DFT results

| crystal | space group | method | remark | result |
|---|---|---|---|---|
| MgZrIrAl | F$\bar{4}$3m | DFT (LDA) | - | volume of the unit cell 254.4 Å³; number of atoms in the cell 16 |
| manganese | Im$\bar{3}$m | SevenNet-l3i5 (machine-learned potential) | not the ground state | unit cell volume 22.03 Å³; number of atoms in the cell 2; volume per atom 11.01 Å³ |
| BaSb$_{2}$Te$_{4}$ | P2$_{1}$/c | HSEsol | - | cell volume (Z = 8) 1963 Å³ |
| In$_{3}$Al$_{2}$As$_{4}$Sb | Imm2 | HISS+SOC | - | volume of the unit cell (20 atoms) 537.0 Å³; volume per atom 26.85 Å³ |
| SrCaNCl | P6$_{3}$mc | DFT (PBEsol) | - | unit cell volume (8 atoms) 163.1 Å³ |
| Zr$_{4}$PSBr$_{4}$ | Pm | DFT (LDA) | - | unit-cell volume (10 atoms) 219.3 Å³; volume per atom 21.93 Å³ |
| B7C2N7 | Cm | DFT (r2SCAN) | - | unit cell volume (160 atoms) 1486 Å³ |
| Mn5Si3-type Zr$_{5}$Si$_{3}$ | - | DFT (PBEsol) | - | unit cell volume (16 atoms) 300.3 Å³ |
| Cs$_{3}$(O$_{2}$)$_{2}$ | Fdd2 | DFT (r2SCAN) | - | cell volume V 1411 Å³; number of formula units Z 8 |
| antimony thiophosphate | C222$_{1}$ | HSE06+D3 | - | volume of the conventional unit cell (Z = 4) 577.4 Å³; volume per atom 24.06 Å³ |
| Tl4CdHgSi2S8 | P-42m | DFT (r2SCAN) | - | volume of the unit cell (16 atoms) 398.5 Å³ |
| Cu$_{3}$Ag | P4/nmm | DFT (r2SCAN) | - | cell volume V 103.4 Å³; number of formula units Z 2; volume per atom 12.93 Å³ |